First-principles data

[vdW-DF3-opt2] CdKI3 in #63: conventional cell volume (Z = 4) = 724.8 Å³
[PET-MAD-S 1.6 (machine-learned potential)] MoTiCSi in #25: conventional cell volume (8 atoms) = 105.8 Å³
[MACE-MPA-0 (machine-learned potential)] W2NbTa in #123: conventional cell volume = 68.36 Å³, number of formula units Z = 1
[r2SCAN meta-GGA] AgKRbP in #11: conventional cell volume (8 atoms) = 237.4 Å³
[PET-MAD-S 1.6 (machine-learned potential)] Nb2S in #129: conventional cell volume = 110.1 Å³, number of formula units Z = 2
[GGA-PBEsol] Cu2InAlS3Se in P1: conventional cell volume = 160.9 Å³, number of formula units Z = 1
[r2SCAN+rVV10] RbCuCrF6 in Pnma: conventional cell volume (36 atoms) = 490.7 Å³
[GGA-PBE] FeTbCa in #62: conventional cell volume = 326.0 Å³, number of atoms in the cell = 12
[HSEsol] ZnAu2Ni in #119: conventional cell volume = 115.0 Å³, number of atoms in the cell = 8, volume per atom = 14.38 Å³
[r2SCAN+U] FeBiO4 in #18: conventional cell volume = 142.8 Å³, number of atoms in the cell = 12
[GGA-PBEsol] MoSi3C4 in #156: conventional cell volume = 87.44 Å³, number of atoms in the cell = 8, volume per atom = 10.93 Å³
[r2SCAN+SOC] Ti3In in P4/mmm: conventional cell volume (4 atoms) = 72.50 Å³
[r2SCAN+rVV10] MgNa2I2Br2 in #65: conventional cell volume = 428.1 Å³, number of atoms in the cell = 14
[r2SCAN+D3(BJ)+SOC] Nb4Pt in Fmmm: conventional cell volume = 341.6 Å³, number of atoms in the cell = 20
[r2SCAN meta-GGA] NbNaO3 in #62: conventional cell volume (20 atoms) = 234.2 Å³
[HISS] In6P4AsSb in #156: conventional cell volume = 324.1 Å³, number of formula units Z = 1, volume per atom = 27.01 Å³